{"compound": "langbeinite-type K2Ni2S3O12", "method": "r²SCAN+U", "Cv (T = 50 K) [J/(mol K)]": 78, "Cv (T = 100 K) [J/(mol K)]": 169, "Cv (T = 200 K) [J/(mol K)]": 264, "Cv (T = 298 K) [J/(mol K)]": 321, "Cv (T = 600 K) [J/(mol K)]": 410, "Cv (T = 1000 K) [J/(mol K)]": 446}
{"compound": "ScMo2B6", "space_group": "P6/mmm", "method": "PBEsol+DMFT", "linear specific heat coefficient γ [mJ/(mol K²)]": 12.879}
{"compound": "silver indium disulfide (AgInS2)", "space_group": "Pmn21", "observed": "AgInS2 (chalcopyrite, I-42d): density 5 g/cm³ (low-temperature form)", "method": "r²SCAN+rVV10", "distance to the convex hull [meV atom⁻¹]": 84, "cohesive energy of the solid [eV/atom]": 3.46, "D(EF) [per eV per atom]": 0.03, "γ_band [mJ/(mol K²)]": 0.32, "theoretical density [g/cm³]": 4.86}
{"compound": "tetragonal LaOCl", "space_group": "P4/nmm", "method": "r2SCAN meta-GGA", "Cv (T = 50 K) [J/(mol K)]": 17.1, "Cv (T = 100 K) [J/(mol K)]": 39.6, "Cv (T = 200 K) [J/(mol K)]": 59.4, "Cv (T = 298 K) [J/(mol K)]": 66.6, "Cv (T = 600 K) [J/(mol K)]": 72.6, "Cv (T = 1000 K) [J/(mol K)]": 74.1}